{"formula": "Zn₂HgCdSe₄", "sg": "P3m1", "xc": "Stillinger-Weber (force field)", "G_Hill [GPa]": 26.54, "Young's modulus (Voigt–Reuss–Hill average) [GPa]": 69.35, "elastic modulus C11 [GPa]": 106.3, "elastic modulus C12 [GPa]": 45.24, "elastic modulus C13 [GPa]": 36.86, "elastic modulus C33 [GPa]": 90.69}
{"formula": "SrZnIn4", "sg": "Cmcm", "xc": "DFT-r2SCAN", "elastic stiffness C11 [GPa]": 62.2, "elastic stiffness C12 [GPa]": 32.4, "elastic stiffness C13 [GPa]": 39.7, "elastic stiffness C22 [GPa]": 68.8, "elastic stiffness C23 [GPa]": 24.6, "elastic stiffness C33 [GPa]": 69.0}
{"formula": "Zr6BI12", "sg": "R-3", "case": "neutral B interstitial, 38-atom cell, from the pure elements", "xc": "DFT-PBEsol", "E_form [eV]": 1.5}
{"formula": "MnTl₂LiCl₅", "sg": "Cmc2₁", "xc": "r2SCAN+U+rVV10", "volume per atom [Å^3/atom]": 25}
{"formula": "SiO₂", "sg": "Ibam", "case": "(010) in-plane biaxial strain of -1.2%", "xc": "HSE06+BSE", "ground-state direct-exciton binding energy [eV]": 1.123, "BSE refractive index at 589 nm": 1.600, "experimental value": "unstrained SiO2 (quartz, P3121): refractive index 1.544 (at 589 nm, birefringent); unstrained SiO2 (α-quartz, P3121): exciton binding energy 0.6 eV (single crystal, approximate, absorption edge minus first exciton peak)"}
{"formula": "PtRuHfMg", "sg": "F-43m", "xc": "DFT-r2SCAN", "optical absorption per unit volume of a small spherical particle in water between 400 and 700 nm [μm²/μm³]": 18, "optical absorption per unit volume of a small spherical particle in water between 700 and 1350 nm [μm²/μm³]": 4.6}
{"formula": "P-43m Cu3NbS4(110) on F-43m AlP(110)", "xc": "r2SCAN+rVV10 with HSE06 band edges", "valence band offset ΔEv (positive if lower in AlP) [eV]": -0.04, "conduction band offset ΔEc (positive if lower in AlP) [eV]": 0.27}
{"formula": "W (110) (Im-3m) on a Nb₂AlC (0001) (P6₃/mmc) substrate", "xc": "r2SCAN+rVV10", "work of separation per unit area [J/m2]": 5.73, "shortest interfacial contact distance [Å]": 2.64, "work function difference (W minus Nb₂AlC) [eV]": 0.212}
{"formula": "Pt₂NiV", "sg": "P4/mmm", "xc": "DFT-PBEsol", "lowest zone-center optical phonon frequency (negative if imaginary) [cm-1]": 92.71}
{"formula": "Sr₅O₁₃P₃", "sg": "P6₃/m", "xc": "DFT-r2SCAN", "rms displacement of Sr along c at 298 K [Å]": 0.081, "root-mean-square displacement of strontium perpendicular to the c axis at 298 K [Å]": 0.094, "rms displacement of P along c at 298 K [Å]": 0.072, "root-mean-square displacement of phosphorus perpendicular to the c axis at 298 K [Å]": 0.075, "rms displacement of O along c at 298 K [Å]": 0.127, "root-mean-square displacement of oxygen perpendicular to the c axis at 298 K [Å]": 0.112}
{"formula": "SrMg₂P₂O₈", "sg": "P-3", "xc": "DFT-r2SCAN", "incompressibility [GPa]": 81}
{"formula": "Rh₂CdNa₂O₆", "sg": "C2/m", "xc": "DFT-r2SCAN", "formation enthalpy [eV per atom]": -1.2}
{"formula": "NH4FeCl4", "sg": "I41/a", "xc": "r2SCAN+U+rVV10 shifted to the HSE06 gap", "lowest photon energy with direct absorption coefficient α_dir ≥ 1 μm⁻¹ [eV]": 3.72, "calculated absorption edge offset above Eg [eV]": 0.08, "lowest photon energy with direct absorption coefficient α_dir ≥ 10 μm⁻¹ [eV]": 3.82, "direct-transition absorption coefficient α(589 nm) [per μm]": 0.00, "η_max of an ideal 0.5 μm thick solar cell (direct transitions only) [%]": 0.5}
{"formula": "NbMg₂LaN₄", "sg": "Pmn2₁", "case": "at T = 300 K", "xc": "DFT-r2SCAN", "50% thermal conductivity accumulation frequency at 100 nm grain size [cm-1]": 73, "90% thermal conductivity accumulation frequency at 100 nm grain size [cm-1]": 270}
{"formula": "K₂Rb₃CsI₆", "sg": "C2/m", "xc": "r2SCAN+rVV10", "magnitude of CQ(K) [MHz]": 0.207, "maximum potassium nuclear quadrupole resonance (NQR) frequency [MHz]": 0.106}
{"formula": "GaTiSc", "sg": "P4/nmm", "xc": "DFT-r2SCAN", "bandwidth of spin-wave excitations [meV]": 409}